Simulation summary

Pt4Ge4TeS3 (R3); PET-MAD-S 1.6 (machine-learned potential); unit-cell volume (hexagonal axes) 655.4 Å³; number of formula units Z 3
cubic Cu4 Mg1 Y1 (F-43m); r2SCAN; cell volume V 368.4 Å³; number of formula units Z 4
orthorhombic Al1 Ba2 Sb1 Se5 (Cmc21); r2SCAN+rVV10; volume of the unit cell 1050 Å³; number of atoms in the cell 36
Na4GaCl5 (C2/m); PBEsol; unit-cell volume (20 atoms) 458.2 Å³
Sc2AgGa3 (Pmm2); MACE-MPA-0 (machine-learned potential); volume of the conventional unit cell (6 atoms) 110.5 Å³; volume per atom 18.41 Å³
tetragonal Bi2 Cl1 Lu1 O4 (P4/mmm); PBEsol; unit cell volume 128.6 Å³; number of atoms in the cell 8
orthorhombic Ba1 Hf2 O6 Pb1 (Amm2); MACE-MPA-0 (machine-learned potential); unit cell volume 295.1 Å³; number of formula units Z 2
monoclinic In1 Sr1 Zn1 (C2/m); r2SCAN; unit cell volume (Z = 4) 318.6 Å³
monoclinic As1 Ga4 In2 N4 Sb1 (C2); PET-OMat-S (machine-learned potential); unit-cell volume (24 atoms) 464.0 Å³; volume per atom 19.33 Å³
hexagonal Laves phase HfAl2; vdW-DF2; cell volume (12 atoms) 213.2 Å³
Pt2AgAu (P2/m); HISS; unit cell volume (4 atoms) 64.14 Å³
α-Sn (Fd-3m); PBEsol; unit-cell volume 279.8 Å³; number of atoms in the cell 8; volume per atom 34.98 Å³
orthorhombic B2 Cd1 O4 (Cccm); SCAN+rVV10; volume of the conventional unit cell 260.6 Å³; number of atoms in the cell 28; volume per atom 9.305 Å³
monoclinic Ga1 Ge3 La2 (C2); vdW-DF2 (remark: doubtful: it relaxed to a cell whose proportions differ from the given one's by over 8%); volume of the unit cell 321.2 Å³; number of atoms in the cell 12
orthorhombic Cu1 Ni1 Sn2 (Pnnm); SevenNet-0 (machine-learned potential); volume of the unit cell 146.9 Å³; number of formula units Z 2
orthorhombic F6 N1 O2 Pt1 (Cmmm); LDA (remark: doubtful: the run may have ended in a false, metastable or unconverged electronic or spin state); unit cell volume 225.0 Å³; number of atoms in the cell 20